DFT results

Calculations on Y3GeSe2 [Immm] with r2SCAN with the coupling to phonons yield an electronic specific heat coefficient γ calculated with r2SCAN of 4.66 mJ/(mol K²). Calculations on Zr3Ru2IrGa3 [P-62m] with r2SCAN yield a wavelength at the reflectance minimum of 680 nm and a reflectivity at the bottom of the spectral dip of 43 %. Calculations on Y2Sc3Ir2 [C2/m] with r2SCAN yield a n(Y 4d) per atom summed over filled states of 2.0, an Y 4d-band center vs. E_F (occupied states) of -1.88 eV, a n(Sc 3d) per atom summed over filled states of 1.8, a Sc 3d-band center vs. E_F (occupied states) of -1.98 eV, a n(Ir 5d) per atom summed over filled states of 8.2 and an Ir 5d-band center vs. E_F (occupied states) of -2.95 eV. Calculations on Sc2Ni2Zn3 [C2/m] with r2SCAN yield a volume-normalised absorption cross-section of a small spherical particle in water over 400–700 nm of 18 μm²/μm³ and a volume-normalised absorption cross-section of a small spherical particle in water over 700–1350 nm of 5.1 μm²/μm³.